Simulation summary

Cd2Cr3O8 (P-1) by PBE+U -> total magnetic moment 0.00 μB/formula unit
Rb2Y2SnSe5 (P21/m) by r2SCAN+rVV10 -> total magnetic moment 0.00 μB/formula unit
monoclinic Fe3PdAs8 (P2/m) by r2SCAN -> total magnetic moment 0.15 μB per formula unit
orthorhombic ThOs2SiC (Cmcm) by r2SCAN -> total spin moment 0.00 μB per formula unit